{"formula": "4H-SiC", "sg": "P63mc", "case": "Mo on C's site, site 2b at 1/3 2/3 0.44", "xc": "r²SCAN with HSE06 band edges", "remark": "further charges may be stable", "emission bandwidth at 300 K for hole capture by a center of charge 0 [eV]": 0.35}